Calculated properties

According to r2SCAN+U+rVV10, Mn2NiO6 in No. 12 has an intralayer electron effective mass of 1.6 mₑ, a m_e* (DOS) of 1.6 mₑ, an effective conduction band density of states (300 K) of 4.9e+19 cm^-3, a splitting between the lowest CB and the next like-spin CB of 0.07 eV, a spin splitting between the conduction band edges of 0.37 eV and a m_h of 4.1 mₑ.